DFT results

With r2SCAN, we obtain for Y2PtGa3 (space group Fmmm) a unit-cell volume of 970.1 Å³ and a number of formula units Z of 8.
Calculations on CuVO₃ (space group Cmcm, #63) with r2SCAN yield a unit-cell volume of 273.4 Å³ and a number of atoms in the cell of 20.
With r2SCAN-L, we obtain for CsBiGeS₄ (space group P2₁/c, #14) a unit-cell volume (28 atoms) of 821.0 Å³ and a volume per atom of 29.32 Å³.
Calculations on Pd₂C (space group P3̄1m, #162) with r2SCAN yield a unit-cell volume (Z = 21) of 838.5 Å³.
With r2SCAN, we obtain for Pt₃AuZn₄ (space group P4/mmm, #123) a unit-cell volume of 116.6 Å³ and a number of formula units Z of 1.
With PET-MAD-S 1.6 (machine-learned potential), we obtain for Al₄PAs₃ (space group Amm2, #38) a unit-cell volume of 357.1 Å³ and a number of atoms in the cell of 16.
With r2SCAN, we obtain for RhCo₇ (space group P6̄m2, #187) a unit-cell volume of 89.34 Å³, a number of atoms in the cell of 8 and a volume per atom of 11.17 Å³.
Calculations on Re₃PS₃ (space group P1̄, #2) with r2SCAN yield a unit-cell volume (Z = 2) of 264.9 Å³.
With r2SCAN, we obtain for Ca₃Ni₄Si₄ (space group Immm, #71) a unit-cell volume of 375.8 Å³ and a number of formula units Z of 2.
With PBEsol, we obtain for PdAg₂ (space group I4/mmm, #139) a unit-cell volume (6 atoms) of 95.10 Å³ and a volume per atom of 15.85 Å³.
With r2SCAN, we obtain for RbNdP4O12 (space group C2/c) a unit-cell volume (72 atoms) of 1009 Å³.
Calculations on KAg₃Se₂ (space group C2/m, #12) with r2SCAN+rVV10 yield a unit-cell volume (Z = 4) of 562.6 Å³.
Calculations on TeSeO₄ (space group Ima2, #46) with HSEsol yield a unit-cell volume (24 atoms) of 367.7 Å³ and a volume per atom of 15.32 Å³.
Calculations on NbP (space group I4₁md, #109) with WC yield a unit-cell volume of 125.7 Å³ and a number of formula units Z of 4.
Calculations on CuFeO2 (space group Pna21) with r2SCAN+U yield a unit-cell volume of 190.6 Å³, a number of formula units Z of 4 and a volume per atom of 11.91 Å³.
Calculations on SrCa₇Mn₅Ti₃O₂₄ (space group Cm, #8) with r2SCAN+U yield a unit-cell volume (80 atoms) of 860.8 Å³.
With r2SCAN, we obtain for Au₂CaSnSe₂Te₂ (space group C2, #5) (remark: doubtful: the cells may differ in a second way, such as a distortion that only some of them made, so their differences needn't come from the stated change) a unit-cell volume (Z = 2) of 509.2 Å³.
Calculations on Mg₆Pt₅Zn (space group P2/m, #10) with r2SCAN yield a unit-cell volume (Z = 1) of 188.8 Å³.
Calculations on TaMo15 (space group Pm-3m) with r2SCAN yield a unit-cell volume of 252.0 Å³, a number of atoms in the cell of 16 and a volume per atom of 15.75 Å³.
With r2SCAN, we obtain for YSc₂Ru₂ (space group P4/mbm, #127) a unit-cell volume of 193.2 Å³, a number of atoms in the cell of 10 and a volume per atom of 19.32 Å³.
With r2SCAN, we obtain for Mn₂CrSi (space group Fm3̄m, #225) a unit-cell volume of 216.5 Å³ and a number of formula units Z of 4.
With r2SCAN, we obtain for RbCdBrCl₂ (space group Imma, #74) a unit-cell volume of 591.4 Å³, a number of formula units Z of 4 and a volume per atom of 29.57 Å³.
With r2SCAN, we obtain for NaInGeO₄ (space group I4̄, #82) a unit-cell volume (14 atoms) of 225.3 Å³.
Calculations on TcO₂ (space group P2₁/c, #14) with r2SCAN+rVV10 yield a unit-cell volume of 128.2 Å³ and a number of formula units Z of 4.